Q: What does GGA-PBEsol give for Ge substituting for P (Ge_P) in ε-VPO5 (Cc) (1 of 4 replaced)?
A: The ΔE_sub is 4.6 eV.

Q: What does r²SCAN give for YTi2Ir3 (P4/mmm)?
A: The single-crystal elastic constant C11 is 304 GPa, the single-crystal elastic constant C12 is 111 GPa, the single-crystal elastic constant C13 is 132 GPa, the single-crystal elastic constant C33 is 375 GPa, the single-crystal elastic constant C44 is 70.8 GPa and the single-crystal elastic constant C66 is 82.9 GPa.

Task: estimate the r²SCAN result for Hg7 K2(0001) surface (P-3m1) (top layer Hg, then K and, on the other side, top layer K, then 3 Hg).
Answer: averaged surface energy E_surf 0.26 J/m2 and mean tensile surface stress averaged over in-plane directions 0.2 N/m

Task: estimate the r²SCAN result for LuU4O4S5 (I4/mmm).
Answer: plasma frequency ωp 1.44 eV, rms Fermi velocity ⟨v_F²⟩^(1/2) 2.14 ×10⁵ m/s, bulk resistivity × electron mean free path 57.6 ×10⁻¹⁶ Ω m², ωp,min 0.14 eV, maximum Drude plasma frequency 1.76 eV and ρλ product along the best axis 38.5 ×10⁻¹⁶ Ω m²

Q: What does r2SCAN+rVV10 give for Ba6RhPd (C2/m)?
A: The crystal binding energy relative to isolated atoms is 3.21 eV atom⁻¹ and the ρ_calc is 4.47 g cm⁻³.

Task: estimate the r²SCAN result for Ir2 Mg1 Pr2(1 1 2) surface (Immm).
Answer: work function Φ 3.2 eV

Task: estimate the r2SCAN+rVV10 result for C2H4LiNaO5 (P-1).
Answer: single-crystal elastic constant C11 29.8 GPa, single-crystal elastic constant C12 17.0 GPa, single-crystal elastic constant C13 18.4 GPa, single-crystal elastic constant C22 52.1 GPa, single-crystal elastic constant C23 26.7 GPa and single-crystal elastic constant C33 50.0 GPa

Q: What does rev-vdW-DF2 give for At2 Sr1 (P-3m1)?
A: The atomic volume is 48 Å3/atom.

Q: What does r²SCAN give for Ga8 Mg2 Zn3 (C2/m)?
A: The Mg-site Vzz is -0.45 ×10²¹ V/m², the (Vxx − Vyy)/Vzz at the Mg site is 0.91, the absolute value of eQV_zz/h at the magnesium nucleus is 2.14 MHz and the highest Mg NQR frequency is 0.575 MHz.

Task: estimate the LDA result for Al1 B2 (P6/mmm).
Answer: electronic DOS in a window of about ±0.2 eV centered on the Fermi energy 0.122 states/eV per atom

Task: estimate the r²SCAN result for C6 Cs2 Fe1 Mg1 N6 (Fm-3m).
Answer: single-crystal elastic constant C11 120 GPa, single-crystal elastic constant C12 22.0 GPa and single-crystal elastic constant C44 7.5 GPa

Q: What does HSE06 + SOC give for In0.3125Ga0.6875As/In0.25Al0.75As0.75P0.25 on In0.25Ga0.75As(001)?
A: The conduction band offset (In0.25Al0.75As0.75P0.25 relative to In0.3125Ga0.6875As) is 0.570 eV, the valence band offset (In0.3125Ga0.6875As relative to In0.25Al0.75As0.75P0.25) is 0.500 eV, the computed band gap of In0.3125Ga0.6875As is 0.809 eV and the computed band gap of In0.25Al0.75As0.75P0.25 is 1.88 eV.

Q: What does r2SCAN+U give for Ba2FeOsO6 (R-3m)?
A: The electron effective mass is 3.20 m_e.

Q: What does HSE06 + SOC give for positive charge carriers (holes) in C1 Rh3 Sc1 (Pm-3m)?
A: The (S²σ/τ)_max at T = 600 K subject to abs(S) ≥ 100 μV/K is 67 ×10¹⁰ W/(m K² s).

Q: What does r2SCAN+rVV10 give for C1 F3 N3 O2 S1 (P2_1/c)?
A: The hole effective mass at 3 degrees from the crystallographic c direction is 8.6 m_e, the hole eff. mass (b direction) is 13 m_e and the m* of holes at 3° from the normal to (100) is 25 m_e.

Q: What does r²SCAN give for As1 B2 P1 (I-42d) ([110] axis strained by -4.5%, remaining dimensions unchanged) (remark: without LO-TO splitting)?
A: The top zone-centre optical mode is 837 cm^-1.